- Sr3ScP3 in P21/c, antisite Sc on the Sr sublattice, 4e site (0.31, 0.74, 0.79): r2SCAN+rVV10 with HSE06 band edges (remark: further charges may be stable) no. of unpaired e⁻ (charge +1) 0.00, no. of unpaired e⁻ (charge 0) 1